Computed values

Within r²SCAN, the (103) surface of Sr5BiNi2O10 (I4/mmm) (ending in Ni over O and, on the other side, ending in O over Sr) is found to have an average isotropic surface stress (positive = tensile) of 0.4 N/m.